Computed values

r2SCAN predicts that Ti₂MnPt₂CuIn₂ (P4̄m2) has a density of electronic states g(E) within roughly 0.2 eV on either side of the Fermi level of 0.645 states/eV per atom, a spin polarization near the Fermi level of -42.25 % and a largest local magnetic moment (spin contribution) of 3.963 Bohr magnetons.

r2SCAN gives γ-lithium orthovanadate (at 300 kelvin) a 50% quantile of the κL-weighted phonon frequency distribution for a 100 nm grain size of 93 1/cm and a 90% quantile of the κL-weighted phonon frequency distribution for a 100 nm grain size of 231 1/cm.

r²SCAN + spin-orbit coupling predicts that electron carriers in Sr₂CaMoO₆ (Pmmn) has a maximum power factor divided by relaxation time at 300 K of 16 ×10¹⁰ W/(m K² s), a maximum power factor divided by relaxation time at 600 K of 39 ×10¹⁰ W/(m K² s) and a maximum power factor divided by relaxation time at 900 K of 51 ×10¹⁰ W/(m K² s).

r2SCAN predicts that Ti₂RhGa (F4̄3m) has a Ti 3d contribution to N(EF) in states per eV per Ti atom of 0.90, a Rh 4d contribution to N(EF) in states per eV per Rh atom of 0.40, a Ga 4s contribution to N(EF) in states per eV per Ga atom of 0.008 and a Ga 4p contribution to N(EF) in states per eV per Ga atom of 0.086.